Calculated properties

- hexagonal Ti₄MoN₅ [P-6m2]: PBEsol volume of the conventional unit cell 95.62 Å³, number of atoms in the cell 10, volume per atom 9.562 Å³
- hexagonal close-packed Y: r²SCAN volume of the conventional unit cell (2 atoms) 67.02 Å³
- tetragonal Co₂NiPd₁₁Sb₂ [I4/mmm]: r²SCAN volume of the conventional unit cell (Z = 2) 481.5 Å³
- tetragonal Sc₂FeSi₂ [P4/mbm]: r²SCAN volume of the conventional unit cell 164.2 Å³, number of formula units Z 2
- w-BN [P6₃mc]: PBE volume of the conventional unit cell (4 atoms) 23.86 Å³
- Cu2InGaTe4 [I-42m]: N12 volume of the conventional unit cell 455.3 Å³, number of atoms in the cell 16
- CuMgInTe3 [Cm]: r²SCAN+rVV10 volume of the conventional unit cell (Z = 2) 372.2 Å³
- hexagonal Pt₄GeSi [P-6m2]: PET-OMat-S (machine-learned potential) volume of the conventional unit cell (6 atoms) 93.57 Å³
- Sr4Pt9Al13 [P-6m2]: r²SCAN volume of the conventional unit cell (26 atoms) 486.2 Å³
- hexagonal Gd₂IrGe₃ [P6₃/mmc]: PBE+U volume of the conventional unit cell 505.2 Å³, number of formula units Z 4, volume per atom 21.05 Å³
- monoclinic Pt₂Pd₂Te₆SeS [Cm]: r²SCAN+D3(BJ) volume of the conventional unit cell 550.9 Å³, number of atoms in the cell 24, volume per atom 22.96 Å³
- orthorhombic ScNi₃ [Cmcm]: r²SCAN volume of the conventional unit cell 613.9 Å³, number of atoms in the cell 48, volume per atom 12.79 Å³
- rhombohedral Sb₃GaAlN₅ [R3m]: PET-OMat-S (machine-learned potential) volume of the conventional unit cell (hexagonal axes) 462.5 Å³, number of formula units Z 3
- trigonal HfSeTe [P3m1]: PBE+D3(BJ) volume of the conventional unit cell 79.73 Å³, number of formula units Z 1
- cubic AuZn [P2₁3]: PBEsol volume of the conventional unit cell 124.5 Å³, number of atoms in the cell 8
- tetragonal Fe₄Pt₄Ni₅ [I4/m]: PBEsol volume of the conventional unit cell 320.7 Å³, number of atoms in the cell 26